We ran r²SCAN+D3(BJ) on Nb2O2IBr3 in P1 and found that its unit cell volume is 192.2 Å³ and its number of formula units Z is 1.
We ran r2SCAN on Pb2 Sc1 Se6 Ta1 in Fm-3m and found that its conventional cell volume is 1071 Å³, its number of formula units Z is 4 and its volume per atom is 26.77 Å³.
When Rb2TaBr6 in Fm-3m is calculated with PET-MAD-S 1.6 (machine-learned potential), the unit-cell volume (Z = 4) is 1186 Å³.
We ran r2SCAN on Ca3SnNb2O9 in P-3m1 and found that its unit-cell volume (15 atoms) is 194.2 Å³.
When Bi2 La1 Mg2 in P-3m1 is calculated with r²SCAN+rVV10, the unit-cell volume (Z = 1) is 152.3 Å³.
When C2Si3 in Cm is calculated with r²SCAN+rVV10, the unit cell volume is 236.2 Å³, the number of formula units Z is 4 and the volume per atom is 11.81 Å³.
When chalcopyrite ZnGeAs2 in I-42d is calculated with r²SCAN+D3, the volume of the conventional unit cell is 354.7 Å³ and the number of atoms in the cell is 16.
When Bi3 Ge1 O7 in C2221 is calculated with r2SCAN, the cell volume V is 603.6 Å³, the number of atoms in the cell is 44 and the volume per atom is 13.72 Å³.
We ran PBEsol on Au1 K2 O2 Rb3 Te1 in Pmm2 and found that its volume of the conventional unit cell (9 atoms) is 283.8 Å³ and its volume per atom is 31.54 Å³.
We ran SevenNet-l3i5+D3(BJ) (machine-learned potential) on KLaTi2O6 in C2/m and found that its volume of the conventional unit cell (Z = 2) is 339.1 Å³ and its volume per atom is 16.95 Å³.
We ran PBE on Cr1 N2 W1 in P3m1 and found that its cell volume V (Z = 1) is 44.98 Å³.
We ran PBEsol on B4 Co1 Fe2 Ni1 in Pm and found that its unit cell volume is 61.24 Å³, its number of formula units Z is 1 and its volume per atom is 7.655 Å³.
We ran LDA on As1 Ga2 Sb1 in I-42d and found that its cell volume V is 397.9 Å³ and its number of formula units Z is 4.
When Br2 La1 S2 Sb1 in P21/c is calculated with r²SCAN+rVV10, the unit cell volume is 1355 Å³ and the number of formula units Z is 8.
When O5 S1 Ti1 in Cmcm is calculated with r²SCAN+D4, the unit-cell volume is 386.7 Å³ and the number of formula units Z is 4.
We ran r2SCAN on Al2 B8 C2 Ta3 Ti5 in P63/mmc and found that its volume of the unit cell (Z = 2) is 431.2 Å³ and its volume per atom is 10.78 Å³.
We ran SevenNet-l3i5+D3(BJ) (machine-learned potential) on Bi1 H5 Li2 in I4/m (remark: doubtful: it relaxed to a cell whose proportions differ from the given one's by over 8%) and found that its conventional cell volume (16 atoms) is 179.7 Å³.
When B5P4Sb in Imm2 is calculated with PET-OMAD-S (machine-learned potential), the unit cell volume is 251.9 Å³, the number of formula units Z is 2 and the volume per atom is 12.59 Å³.
When C3 Si2 Ti5 in C2/m is calculated with r2SCAN, the conventional cell volume is 247.1 Å³ and the number of atoms in the cell is 20.
When Al1 Cu1 Mg30 O32 in P4/mmm is calculated with r2SCAN, the unit cell volume (Z = 1) is 593.9 Å³.
When Al2 W5 in R-3m is calculated with PET-OMAD-S (machine-learned potential), the conventional cell volume (hexagonal axes) is 323.1 Å³ and the number of formula units Z is 3.
When Cd2 Mg1 O4 Zn1 in Cmmm is calculated with MACE-MPA-0 (machine-learned potential), the unit cell volume is 196.2 Å³ and the number of formula units Z is 2.
We ran HSE06 on Mg4Zr4Pd3Pt5 in Cm and found that its cell volume (32 atoms) is 569.0 Å³.
We ran r2SCAN on Mo4 Ni1 Ti5 in P4/mmm and found that its unit cell volume (10 atoms) is 152.5 Å³ and its volume per atom is 15.25 Å³.